In2O3 in C2/m by DFT (PBEsol) -> cell volume V (20 atoms) 264.6 Å³